r²SCAN+rVV10 gives Bi<sub>2</sub>SbS<sub>4</sub>Cl in #12 a nearest neighbours (Bi–S) of 2.70 Å, a nearest neighbours (Sb–S) of 2.71 Å and a nearest neighbours (Bi–Cl) of 3.15 Å.

r²SCAN+rVV10 gives PbAgNa<sub>2</sub>Cl<sub>6</sub> in #146 a nearest neighbours (Ag–Cl) of 2.62 Å, a nearest neighbours (Pb–Cl) of 2.74 Å and a nearest neighbours (Na–Cl) of 2.75 Å.

DFT (r2SCAN) gives Cr4GeSe8 in F-43m a nearest neighbours (Ge–Se) of 2.44 Å and a nearest neighbours (Cr–Se) of 2.46 Å.

DFT (r2SCAN) gives Sn<sub>3</sub>Ba<sub>4</sub>O<sub>10</sub> in #139 a nearest neighbours (Sn–O) of 2.06 Å and a nearest neighbours (Ba–O) of 2.66 Å.

DFT (r2SCAN) predicts that Cr<sub>4</sub>NiZnSe<sub>8</sub> in #216 has a nearest neighbours (Ni–Se) of 2.40 Å, a nearest neighbours (Zn–Se) of 2.44 Å and a nearest neighbours (Cr–Se) of 2.53 Å.

DFT (r2SCAN) predicts that Hf2FeB2 in Cmmm has a nearest neighbours (B–B) of 1.84 Å, a nearest neighbours (Fe–B) of 2.42 Å and a nearest neighbours (Hf–B) of 2.48 Å.

r²SCAN+rVV10 predicts that C<sub>8</sub>H<sub>8</sub>Br<sub>2</sub> in #14 has a nearest neighbours (C–H) of 1.08 Å, a nearest neighbours (C–C) of 1.39 Å and a nearest neighbours (C–Br) of 2.00 Å.

r²SCAN+rVV10 gives LiBH<sub>4</sub>·H<sub>2</sub>O in #14 a nearest neighbours (H–O) of 0.97 Å, a nearest neighbours (H–B) of 1.22 Å and a nearest neighbours (Li–H) of 1.96 Å.